Calculated properties

formula & symmetry & case & method & remark & result \\
\hline
TaMnFeSn & F$\bar{4}$3m, #216 & - & r²SCAN & - & centroid of the Ta-projected phonon DOS 121 1/cm; centroid of the Mn-projected phonon DOS 211 1/cm; centroid of the Fe-projected phonon DOS 192 1/cm; centroid of the Sn-projected phonon DOS 151 1/cm \\
MgSnAsP & I2$_1$2$_1$2$_1$, #24 & Sb$_{Sn}$ & r²SCAN+rVV10 with HSE06 band edges & - & emission FWHM at 300 K for hole capture in charge state 0 0.26 eV \\
NiSi (001)/Sr$_2$Si (100) junction & - & - & r²SCAN+rVV10 & this method failed a lab check: work of separation & separation work 2.05 J m⁻² \\
Mg(SH)Cl & P6$_3$mc, #186 & - & r²SCAN+rVV10 & - & magnetic moment 0.0 μ_B/atom \\
K$_8$SnSb$_4$ & Fd$\bar{3}$m, #227 & temperature: 300 K & r²SCAN+rVV10 & - & phononic part of the thermal conductivity 0.86 W/m·K; lattice thermal conductivity κ$_l$ in the absence of isotopic disorder 0.86 W/m·K; lattice thermal conductivity at a crystallite size of 100 nm 0.64 W/m·K; lattice thermal diffusivity (D$_{lat}$) 0.87 mm²/s; C$_V$ per unit volume 0.99 MJ/(m³ K); C$_v$-weighted anharmonic phonon linewidth as % of frequency 2.1 \\
Ba2F5 & Ibam & - & HSE06 & - & calculated E$_g$ 0.0 eV \\
Rb$_2$MnSnCl$_6$ & Fm$\bar{3}$m, #225 & - & r²SCAN + SOC & - & magnetic anisotropy constant K -0.012 MJ/m³; magnetocrystalline anisotropy energy -0.022 meV per magnetic atom \\
YVRh$_2$Bi$_2$ & Pmn2$_1$, #31 & - & HSE06 & - & calculated E$_g$ 0.9 eV \\
Mg$_2$TaMoO$_6$ & R3, #146 & - & r²SCAN+U & - & P$_s$ 66.5 μC/cm²; upper-bound estimate of the polarization reversal barrier E$_b$ 60.8 meV per atom; polar well depth ΔE per atom (upper bound) 26.9 meV per atom; intrinsic coercive field E$_c$ (upper bound) 47.9 MV/cm; nonpolar reference energy per atom above the polar state 26.9 meV per atom \\
YNbN$_2$ & P6$_3$/mmc, #194 & - & r²SCAN & - & crystallographic density D$_x$ 7.16 g/cm^3; decomposition energy (negative if stable) 0 meV per atom; atomisation energy per atom 6.68 eV per atom \\
Hf2PtSe6 & P-3m1 & - & optB88-vdW & without LO-TO splitting & maximum zone-center phonon frequency (no LO-TO splitting) 229 1/cm \\
RaUO$_4$ & Pbcm, #57 & - & r²SCAN+U & - & modulus of elasticity in shear 43 GPa; modulus of elasticity in tension 112 GPa \\
PrPtPb & F$\bar{4}$3m, #216 & - & r²SCAN & - & cell volume per atom 27 Å³/atom \\
anatase titanium(IV) oxide & I4$_1$/amd, #141 & V$_{O}$-N$_{O}$ & r²SCAN & N_O–v_O(+7) may not be converged; N_O–v_O(+1) is lower with its parts further apart; a level of N_O–v_O may be missing & E(+1/+7) - E$_{VBM}$ 1.20 eV \\
BiPdSnO$_6$ & P$\bar{3}$1c, #163 & - & r²SCAN & - & cell volume per atom 13 Å³/atom \\
rubidium hexachlorohafnate & R$\bar{3}$, #148 & - & PET-OMat-S (machine-learned potential) & - & cell volume per atom 31 Å³/atom \\
fluorite-type niobium dihydride & Fm$\bar{3}$m, #225 & - & r²SCAN & - & Nb root mean square displacement (1D RMSD) at 298 K 0.068 angstrom; H root mean square displacement (1D RMSD) at 298 K 0.129 angstrom \\
BaPdZnSb$_2$ & P4/nmm, #129 & 121Sb Mössbauer spectrum & r²SCAN+rVV10 & - & average isomer shift relative to InSb 0.32 mm/s \\
P-3m1 ZrS2(0001) on Pnma CaSc2O4(001) & - & - & r²SCAN+rVV10 & - & separation work 0.42 J m⁻²; shortest interfacial contact distance 2.53 angstrom; interface dipole potential step ΔV 0.17 eV \\
Fe$_7$InN$_2$ & Fm$\bar{3}$m, #225 & -0.75% (001) biaxial strain & HSE06 & - & magnetic moment 1.8 μ_B/atom \\
Na$_2$Ba$_6$Nb$_2$O$_9$(PO$_4$)$_2$ & P$\bar{3}$m1, #164 & - & r²SCAN & - & Ba 5p electron count per atom (filled states) 5.9; occupied Ba 5p band centre relative to the VBM -10.94 eV; Nb 4d electron count per atom (filled states) 2.6; occupied Nb 4d band centre relative to the VBM -3.11 eV; P 3p electron count per atom (filled states) 1.1; occupied P 3p band centre relative to the VBM -5.52 eV \\
delafossite copper scandium oxide & R$\bar{3}$m, #166 & V$_{O}$ & DD-RSH-CAM & - & E(+1/+2) - E$_{VBM}$ 1.02 eV; E$_{CBM}$ - E(+1/+2) 3.59 eV; E(0/+1) - E$_{VBM}$ 1.69 eV; E$_{CBM}$ - E(0/+1) 2.92 eV \\
Ba2CN2Br2 & C2/m & -1.5% biaxial strain in the (001) plane, other dimensions held & r²SCAN+D4 & - & softest optical mode frequency at q = 0 (negative if unstable) 61.56 1/cm; average ε$_∞$ 3.261; static refractive index n(0) averaged over directions 1.806 \\
CrMnB & C2/m, #12 & - & r²SCAN & - & stiffness coefficient c$_{11}$ 425 GPa; stiffness coefficient c$_{12}$ 55.4 GPa; stiffness coefficient c$_{13}$ 64.7 GPa; stiffness coefficient c$_{22}$ 314 GPa; stiffness coefficient c$_{23}$ 95.7 GPa; stiffness coefficient c$_{33}$ 427 GPa \\
Rb2TeI6 & Fm-3m & - & PBEsol & - & cell volume per atom 42 Å³/atom \\
Dion–Jacobson RbNdTa$_2$O$_7$ & P4/mmm, #123 & holes in the valence band & r²SCAN + SOC & - & Seebeck coefficient at 300 K and a carrier concentration of 1e+18 cm⁻³ 687 μV/K; Seebeck coefficient at 300 K and a carrier concentration of 1e+19 cm⁻³ 489 μV/K; Seebeck coefficient at 300 K and a carrier concentration of 1e+20 cm⁻³ 291 μV/K; Seebeck coefficient at 300 K and a carrier concentration of 1e+21 cm⁻³ 112 μV/K \\
Sr$_2$Nb$_5$O$_9$ (001)/SrAs (10$\bar{1}$0) junction & - & - & r²SCAN+rVV10 & this method failed a lab check: work of separation & separation work 1.30 J m⁻² \\
Ba4PtP & P2/m & +0.5% biaxial strain in the (010) plane & HSE06 & without LO-TO splitting & maximum zone-center phonon frequency (no LO-TO splitting) 205 1/cm \\
BaMg$_2$FeH$_8$ & P$\bar{3}$m1, #164 & - & r²SCAN & - & α$_e$ 2.22; E$_b$ (electron polaron) 137 meV; polaron-renormalized electron effective mass 1.2 m_e; Fröhlich coupling constant α for holes 6.33; average ħω_LO 60 meV \\
D019 WCo$_3$ & - & isolated Sn solute atom & r²SCAN & it replaces W; with a chemical potential of 0.0 eV for the replaced atom & E$_{sol}$ relative to the pure solute element 1.05 eV \\
LiAgSc$_2$Se$_4$ & I$\bar{4}$, #82 & - & PBEsol & - & softest optical mode frequency at q = 0 (negative if unstable) 33.84 1/cm; average ε$_∞$ 6.375; static refractive index n(0) averaged over directions 2.525; refractive index difference n$_e$ − n$_o$ -0.006 \\
CaLaPS & R3m, #160 & - & HSE06 & - & optical dielectric constant 7.17; n 2.68; optical birefringence 0.184; R (below E$_g$) 0.208; optical polarizability 16.5 Å³ per formula unit \\